compound, symmetry, system, functional, remark, result, experimental value
GaBr2I, "C2/m, monoclinic", P = 6 GPa, r2SCAN+D3(BJ), doubtful, orientationally averaged effective hole mass (harmonic average) 1.054 m0, -
TlS2Cl4, "P1, triclinic", -, r2SCAN+rVV10, -, energy above hull (E_hull) 52 meV/atom; energy of cohesion 2.53 eV/atom; density ρ 3.34 g/cm^3; spin-orbit-corrected formation energy per atom -0.544 eV/atom, -
cubic MnV2O4, -, -, r2SCAN0, -, net magnetic moment μ 0.4 Bohr magnetons per atom, saturation moment per atom = 0.293 μB (spinel)
Si3S4, "Cmmm, orthorhombic", -, r2SCAN+rVV10, -, volume per atom 24 Å³ per atom, -